Computed values

With r²SCAN+rVV10, we obtain for the (01-13) surface of PtP2O6F2 (P-3) (ending in F over half a plane of O, P, O, O, F, Pt and O) a depth of empty surface states below the conduction band minimum of 0.28 eV and a mean in-plane tensile surface stress of 0.3 N/m.
With r²SCAN+U, we obtain for the (10-10) surface of MgZnCoF6 (P-31c) (top layer ZnCoF4, then Mg2F4) a depth of empty surface states below the conduction band minimum of 0.59 eV and a mean in-plane tensile surface stress of 1.2 N/m.
Calculations on the (10-1) surface of Ba3NF3 (P2_1/m) (top layer F, then F and Ba) with r2SCAN yield a depth of empty surface states below the conduction band minimum of 0.47 eV and a mean in-plane tensile surface stress of -0.2 N/m.
With r2SCAN, we obtain for the (100) surface of CaBiCuS3 (P21/m) (ending in Cu over S) a depth of empty surface states below the conduction band minimum of 0.16 eV and a mean in-plane tensile surface stress of 1.0 N/m.
Calculations on the (001) surface of beta-TeO2 (top layer a half-occupied layer of Te, then a half-occupied layer of O, a half-occupied layer of O, a half-occupied layer of Te and Te) with r²SCAN+rVV10 yield a depth of empty surface states below the conduction band minimum of 0.40 eV and a mean in-plane tensile surface stress of 0.0 N/m.
With r2SCAN, we obtain for the (010) surface of Cu3V2O8 (P2_1/c) (top layer O (out of CuO), then Cu (out of CuO), O, V, CuO4, V, O and CuO) a depth of empty surface states below the conduction band minimum of 0.56 eV and a mean in-plane tensile surface stress of 1.1 N/m.
With r2SCAN, we obtain for the (001) surface of orthorhombic antiperovskite Ca3SiO (Pnma) (top layer 2 Ca, then Ca) (remark: The ionisation energy lies outside the usual range, so it may be wrong) a depth of empty surface states below the conduction band minimum of 0.18 eV and a mean in-plane tensile surface stress of 0.7 N/m.
Calculations on the (100) surface of BaFe2(P2O7)F2 (Pmmn) (ending in half a plane of Fe over 2 O) with r²SCAN+U yield a depth of empty surface states below the conduction band minimum of 0.61 eV and a mean in-plane tensile surface stress of 0.6 N/m.